Computed values

- ZrErSb [I4/mmm]: r2SCAN formation energy per atom -0.91 eV/atom
- Cu2NiSiO5 [C2/m], at 300 K: r²SCAN+U percentage ratio of third-order to harmonic forces under classical thermal sampling 15, percentage contribution of four-phonon processes to the scattering of heat-carrying phonons 16, percentage contribution of tunneling to thermal conductivity 8